| formula | symmetry | case | method | result | experiment |
|---|---|---|---|---|---|
| Ba<sub>3</sub>MgGe<sub>2</sub> | Ibam | T = 600 K | r2SCAN meta-GGA | 50% quantile of the κ<sub>L</sub>-weighted phonon frequency distribution for a 100 nm grain size 31 cm-1; 90% quantile of the κ<sub>L</sub>-weighted phonon frequency distribution for a 100 nm grain size 78 cm-1 | - |
| K2PtCl6-type rubidium hexachlorotellurate | - | - | r2SCAN+rVV10 | phonon free energy at 50 K 21 meV/atom; phonon free energy at 100 K 13 meV/atom; phonon free energy at 200 K -17 meV/atom; phonon free energy at 298 K -58 meV/atom; phonon free energy at 600 K -228 meV/atom; phonon free energy at 1000 K -512 meV/atom | - |
| Co5Ni4 | I4/mmm | - | r2SCAN meta-GGA | first-neighbor distance r(Co–Co) 2.44 Å; first-neighbor distance r(Ni–Ni) 2.45 Å; Co–Ni nearest-neighbor distance 2.46 Å | - |
| CuHgPaTe<sub>3</sub> | P2<sub>1</sub>/m | - | r2SCAN+rVV10 shifted to the HSE06 gap | refractive index at 589 nm at 8° to the c axis 3.55; refractive index at 589 nm for light polarized almost perpendicular to the bc plane 3.65; refractive index n<sub>b</sub> at 589 nm 3.83 | - |
| Ta<sub>2</sub>NbAl<sub>2</sub> | P4/mbm | - | r2SCAN meta-GGA | unscreened Drude plasma energy 3.69 eV; lowest unscreened intraband plasma energy over electric-field directions 2.94 eV; lowest plasmon excitation energy 19.33 eV; solar energy absorption of an opaque layer 46 %; daylight transmission at 10 nm thickness 23 %; spectral extent of optical hyperbolicity 0.00 eV | - |
| Pd<sub>2</sub>PtGa | Fmmm | - | r2SCAN meta-GGA | C11 222 GPa; C12 167 GPa; C13 164 GPa; C22 245 GPa; C23 154 GPa; C33 242 GPa | - |
| YIr<sub>2</sub>B<sub>2</sub>(010) surface | Fddd | 9.2 Å thick film | HSE12 | calculated bandgap 0.00 eV | - |
| Nb<sub>4</sub>CoGa | P4/mcc | - | r2SCAN meta-GGA | reflectance (λ = 450 nm) 55 %; reflectance (λ = 550 nm) 57 %; reflectance (λ = 633 nm) 61 %; reflectance (λ = 650 nm) 61 % | - |
| NaSi<sub>2</sub>N<sub>3</sub> | Cmc2<sub>1</sub> | - | r2SCAN+rVV10 | bulk modulus B<sub>0</sub> 202 GPa | - |
| SrO2 | Pnma | - | r2SCAN meta-GGA | ΔE<sub>hull</sub> 23 meV/atom; atomisation energy per atom 4.57 eV atom⁻¹; D<sub>calc</sub> 4.36 g/cm3 | SrO2 (I4/mmm): density = 4.78 g/cm³ |
| WPt2 | Immm | - | r2SCAN meta-GGA | resistivity at 300 K with current parallel to a 9.3 μΩ·cm; resistivity ρ<sub>b</sub> at T = 300 K 20 μΩ·cm; resistivity ρ<sub>c</sub> at T = 300 K 37 μΩ·cm | - |
| ordered Hf<sub>0.5</sub>Zr<sub>0.5</sub>O<sub>2</sub> | Pc | (Y<sub>Zr</sub> + Ga<sub>Hf</sub>) complex, alloy with ordered site occupancy | HSE06 hybrid DFT | E(0/2-) - E<sub>VBM</sub> 1.38 eV; E<sub>CBM</sub> - E(0/2-) 4.20 eV | - |